With HSE06+SOC, we obtain for negative charge carriers (e⁻) in α-NaFeO2-type HfSrN<sub>2</sub> (space group R-3m, rhombohedral) a max. power factor/τ (T = 300 K) of 9.7 ×10¹⁰ W/(m K² s), a max. power factor/τ (T = 600 K) of 27 ×10¹⁰ W/(m K² s) and a max. power factor/τ (T = 900 K) of 48 ×10¹⁰ W/(m K² s).

Calculations on negative charge carriers (e⁻) in rhenium nitride tetrachloride (space group I4, tetragonal) with r2SCAN+SOC (remark: The undoped crystal's own electrons and holes change the coefficient by 10 μV/K or more up to 10¹⁹ per cm³ at 900 K, and the second set's often at heavier doping and lower temperature too. Those values hang on the gap, and on giving electrons and holes the same relaxation time. r2SCAN usually makes a gap too narrow. HSE06 gives these bands a gap of 1.87 eV) yield a max. power factor/τ (T = 600 K) of 12 ×10¹⁰ W/(m K² s) and a max. power factor/τ (T = 900 K) of 13 ×10¹⁰ W/(m K² s).